Simulation summary

InTi2N [P4/nmm] was studied in r2SCAN, from the Fermi surface, where its mean plasma energy ħω_p equals 2.21 eV.
Pt3Cu4Zn [Immm] was studied in r2SCAN, from the Fermi surface, where its mean plasma energy ħω_p equals 5.02 eV.
Zn2AuAg [P2_1] was studied in r2SCAN, from the Fermi surface, where its mean plasma energy ħω_p equals 7.01 eV.
Ru5Ta [P-62m] was studied in r2SCAN, from the Fermi surface, where its mean plasma energy ħω_p equals 4.93 eV.
InSnBi [I41md] was studied in r2SCAN+rVV10, from the Fermi surface, where its mean plasma energy ħω_p equals 1.68 eV.
Within PBEsol, from the Fermi surface, Al3AuTa2 [P6_3/mmc] is found to have a mean plasma energy ħω_p of 2.63 eV.
ZnSr3Li3 [Imm2] was studied in r2SCAN, from the Fermi surface, where its mean plasma energy ħω_p equals 3.41 eV.